Simulation summary

Crystal, Space group, System, Method, Remark, Deepest defect level measured from the nearest band edge [eV]
W2Sr3O9, "C2/c, No. 15", Mn interstitial defect, "r²SCAN, against HSE06's band edges", -, 1.93
o-zirconium(IV) nitride, -, Mg interstitial defect, a hydrogen-like model (on r²SCAN's band mass), a hydrogen-like estimate, 0.03
Bi2O2S, Pnnm, interstitial Cl, "r²SCAN, against HSE06's band edges", -, 0.29
ZnCd5O6, "C2/m, No. 12", Cu interstitial defect, "r²SCAN, against HSE06's band edges", -, 0.17